Y4NiCr3O12 (P-1)
functional: r²SCAN+U
average nickel spin moment with its induced spin polarisation included: 2 μ_B

Ta4Ga2C (Pbam)
functional: DFT (r2SCAN)
shortest Ta–C distance: 2.16 Å
dNN(Ga–Ga): 2.70 Å

Sc8CuAg2 (C2/m)
functional: DFT (r2SCAN)
stiffness coefficient c11: 119 GPa
stiffness coefficient c12: 41.5 GPa
stiffness coefficient c13: 50.3 GPa
stiffness coefficient c22: 128 GPa
stiffness coefficient c23: 47.4 GPa
stiffness coefficient c33: 116 GPa

RuBi4I2 (I4/m), temperature: 300 K
functional: r²SCAN+rVV10
median mean free path of heat carriers: 17 nm
v_median of heat-carrying phonons: 1.6 km/s
median τ of heat-carrying phonons: 14 ps

Si3C (Imm2), biaxially strained by -1.5% in the (001) plane
functional: CHGNet 0.3.0 (machine-learned potential)
strain energy: 3.023 meV atom⁻¹
half-trace of the in-plane stress tensor (compression negative): -1.765 GPa

NdSeF (P4/nmm), (001) surface plane, Se termination above Nd
functional: DFT (r2SCAN)
surface energy σ: 0.44 J m⁻²

BaSrSn (F-43m)
functional: DFT-PBEsol
remark: doubtful: the gap is so narrow that the bands may be inverted
me*: 1.06 mₑ

MgSc2GeO6 (R3)
functional: DFT-PBEsol
elastic stiffness constant C33: 234.2 GPa
elastic stiffness constant C44: 84.18 GPa
VRH Poisson's ratio: 0.284
longitudinal wave speed cL in a polycrystal: 7.927 km/s
transverse sound velocity vt of the polycrystalline aggregate: 4.355 km/s
Debye temperature from elastic constants: 658.5 K

MgMo2O2(PO4)2 (P-1)
functional: r²SCAN+U
stiffness coefficient c11: 172 GPa
stiffness coefficient c12: 56.8 GPa
stiffness coefficient c13: 61.5 GPa
stiffness coefficient c22: 255 GPa
stiffness coefficient c23: 69.6 GPa
stiffness coefficient c33: 207 GPa

CrHf2S4 (C2/m)
functional: DFT (r2SCAN)
density of electronic states at εF: 0.30 per eV per atom

FeGa2VO6 (C2/c)
functional: r²SCAN+U
valence-band separation Ev1 − Ev2 within the VBM spin channel: 0.18 eV

KPdAs (C2/m)
functional: r²SCAN+rVV10
shortest Pd–As distance: 2.45 Å
shortest K–Pd distance: 3.07 Å

Y2Ga2AlN5 (R-3m)
functional: hybrid DFT (HSE06)
calculated Eg (direct): 2.653 eV

La2Pd2SiAs (P-6m2)
functional: DFT (r2SCAN)
principal component of the electric field gradient at the arsenic site: -9.23 ×10²¹ V/m²
arsenic electric field gradient (EFG) asymmetry parameter: 0.00
abs(CQ) for As: 69.4 MHz
highest-frequency As NQR line: 34.7 MHz

Mg2Rh3Ir3B4 (Pm)
functional: DFT (r2SCAN)
real dielectric function ε1(633 nm): 5.5
imaginary permittivity ε″ at 633 nm: 17

K3SbTe3 (P213)
functional: r²SCAN+rVV10 and r²SCAN
largest effective e31 of a substrate-clamped film: 0.02 C/m2
maximum piezoelectric energy-harvesting figure of merit (FOM): 0 GPa